[DFT (PBEsol)] In3Ga2Sb5 (Cm), neutral Ga interstitial, 30-atom cell, from the pure elements: formation energy E_f = 1.21 eV
[WC] KNiRhCl₆ (P312), neutral Ni self-interstitial, 27-atom cell, from the pure elements (remark: doubtful: it includes the strain energy of another functional's geometry): formation energy E_f = 2.17 eV
[DFT (r2SCAN)] UNb₂O₇ (Cmcm), neutral O vacancy, O-rich: formation energy E_f = 4.24 eV
[DFT (PBEsol)] ordered ZnS₀.₁₂₅Se₀.₁₂₅Te₀.₇₅ (Pmm2), neutral Te self-interstitial, 32-atom cell, from the pure elements: formation energy E_f = 1.93 eV
[DFT (r2SCAN)] ordered ZnTe₀.₂₅Se₀.₅S₀.₂₅ (I4̄2m), neutral Se vacancy, Se-rich: formation energy E_f = 3.89 eV
[DFT (LDA)] ordered Mg₁.₅Zn₀.₅SnO₄ (Imm2), neutral O vacancy (next to 3 Mg and 1 Sn), 28-atom cell, from the pure elements (remark: doubtful: it includes the strain energy of another functional's geometry): formation energy E_f = 5.04 eV
[SevenNet-0 (machine-learned potential)] Cr₃Se₈ (R3̄), neutral Se vacancy (4-fold site), 33-atom cell, Se-rich: formation energy E_f = 2.01 eV
[DFT (r2SCAN)] Ag3TaTe4 (P-43m), neutral Ag vacancy, Ag-rich: formation energy E_f = 0.82 eV
[SevenNet-l3i5+D3(BJ) (machine-learned potential)] ordered Ta₀.₅Nb₀.₅O₂ (I4₁), neutral O vacancy (site 2 of 4), 24-atom cell, from the pure elements: formation energy E_f = 5.47 eV
[DFT (r2SCAN)] Y₂BiTe (R3̄m), neutral Te vacancy, 28-atom cell, from the pure elements: formation energy E_f = 4.10 eV
[DFT (PBEsol)] 3R-LiTiS₂, neutral Ti vacancy, 52-atom cell, from the pure elements: formation energy E_f = 3.29 eV
[SCAN+rVV10] Ir3Ni (P4/mmm), neutral Ni-on-Ir antisite (next to 12 Ir), 32-atom cell, Ir-rich (remark: doubtful: it includes the strain energy of another functional's geometry): formation energy E_f = 0.26 eV
[r2SCAN+D3(BJ)-ATM] AgI (P6₃mc), neutral Ag vacancy (site 2 of 2), 32-atom cell, I-rich (remark: doubtful: it includes the strain energy of another functional's geometry): formation energy E_f = -0.01 eV
[MACE-MPA-0 (machine-learned potential)] Ca₃LaAu₄ (Im3̄m), neutral Ca self-interstitial, 32-atom cell, from the pure elements: formation energy E_f = 2.43 eV
[DFT (r2SCAN)] Cd₂AlTaO₆ (R3̄), neutral O vacancy, O-rich: formation energy E_f = 5.22 eV
[DFT (LDA)] TiPdNiAl (F-43m), neutral Ni vacancy, 32-atom cell, from the pure elements (remark: doubtful: it includes the strain energy of another functional's geometry): formation energy E_f = 1.37 eV
[DFT (r2SCAN)] Au₃Ag₂In₄ (P3m1), neutral In on the Au site (next to 4 Ag and 4 In), 36-atom cell, from the pure elements: formation energy E_f = 0.44 eV
[r2SCAN+D3(BJ)] Ga₆AlPAs₆ (R3m), neutral Ga vacancy (site 6 of 6), 42-atom cell, from the pure elements (remark: doubtful): formation energy E_f = 3.76 eV
[MACE-MPA-0 (machine-learned potential)] Ga₃PAsSb (P3m1), neutral P on the Ga site (next to 3 As and 1 P), 36-atom cell, from the pure elements: formation energy E_f = 1.95 eV
[DFT (PBEsol)] In₄N₃P (P3m1), neutral In vacancy (site 4 of 4), 32-atom cell, from the pure elements: formation energy E_f = 4.53 eV
[r2SCAN+SOC] L21 VRu₂Ga, neutral vanadium on the Ga site, 32-atom cell, from the pure elements: formation energy E_f = 0.79 eV
[DFT (r2SCAN)] Sn3Si4Ge7 (Imm2), neutral Si-on-Sn antisite (site 1 of 3), 28-atom cell, from the pure elements: formation energy E_f = -0.12 eV
[DFT (r2SCAN)] Y₁₀IrAl₃ (P6₃/mmc), neutral Al vacancy, Al-rich: formation energy E_f = 1.73 eV
[DFT (r2SCAN)] Cd₄FeOSe₄ (I4̄), neutral Cd vacancy, 30-atom cell, from the pure elements: formation energy E_f = 1.73 eV